r2SCAN meta-GGA gives triclinic KRu2P4O14 (P-1, no. 2) a M_tot per f.u. of 3.00 Bohr magnetons.

r2SCAN meta-GGA predicts that cubic Ni7Ti (Fm-3m, no. 225) has a total magnetization of 3.17 μB per formula unit.

r2SCAN meta-GGA predicts that orthorhombic PaSbO5 (Pmma, no. 51) has a total magnetic moment per formula unit of 0.00 μB.

r2SCAN meta-GGA predicts that EuCuBi (P63/mmc) has a magnetic moment per formula unit of 7.00 μB.

r2SCAN meta-GGA predicts that tetragonal ZnC2 (zinc acetylide) (P42/mnm, no. 136) has a magnetic moment of 0.00 μB/formula unit.

DFT (PBE) predicts that Ir3Pd2Si3 (Pbam) has a total spin moment per formula unit of 0.00 μB.

DFT-LDA gives CoGe2I6 (C2/m) (remark: another spin order may be lower) a total magnetic moment per formula unit of 3.00 μB.

r²SCAN+rVV10 predicts that Hf2GeAs3 (P-4m2) has a net magnetic moment of 0.00 μB/formula unit.